DFT results

| formula | symmetry | method | remark | magnetic moment [μB/formula unit] |
|---|---|---|---|---|
| SrPb(BO3)2 | #148 | DFT (r2SCAN) | - | 0.00 |
| K4TiSiS6 | Cm | DFT (r2SCAN) | - | 0.00 |
| L21 ScAg2In | - | DFT (r2SCAN) | - | 0.00 |
| Ba7Cu3H17 (barium copper hydride) | #186 | DFT (r2SCAN) | - | 0.00 |
| Mn-Pd-Ga compound Mn2Pd3Ga | #65 | DFT (r2SCAN) | - | 0.00 |
| MgBe2Se3 (magnesium beryllium selenide) | #36 | DFT (r2SCAN) | - | 0.00 |
| Sr2TiFeO6 (strontium titanium iron oxide) | #225 | DFT (r2SCAN) | doubtful: the run may have ended in a false, metastable or unconverged electronic or spin state; other calculations of this phase find no net moment | 2.50 |
| BaSrMn2O6 (barium strontium manganese oxide) | #187 | PBE+U | not the ground state | 6.0 |
| Zr5SiSb3 | #193 | r²SCAN+rVV10 | - | 0.00 |
| Na8Fe5O10 (sodium iron oxide) | #8 | PBE+U | another spin order may be lower | 18.01 |
| Y-Ni-Cu-Zn compound Y12Ni2Cu2Zn3 | #71 | r²SCAN+rVV10 | - | 0.00 |
| Be4BO4N | #36 | DFT (r2SCAN) | - | 0.00 |
| Eu3GaAl2Si3 (europium gallium aluminum silicide) | #194 | PBE+U | another spin order may be lower | 21.55 |
| proustite silver thioarsenite | - | r²SCAN+rVV10 | - | 0.00 |
| Y2MgS2F4 | #107 | DFT (r2SCAN) | - | 0.00 |
| Sr4PtO6 | R-3c | r²SCAN+rVV10 | - | 0.00 |
| AmI5 | Cm | r²SCAN+rVV10 | - | 6.01 |
| Sr2GeVO6 | #139 | r²SCAN+U | - | 0.00 |
| AgPtSbO6 | #163 | DFT (r2SCAN) | - | 0.00 |
| Ni2Cr3O12 | P21/c | DFT (r2SCAN) | - | 0.00 |
| Ta5Si3N | #193 | DFT (r2SCAN) | - | 0.00 |
| Sr2CoSe4 (strontium cobalt selenide) | #129 | DFT (r2SCAN) | - | 0.00 |
| Li3LaI6 | Amm2 | r²SCAN+rVV10 | - | 0.00 |
| RaFeRuO6 (radium iron ruthenium oxide) | #149 | r²SCAN+U | - | 0.00 |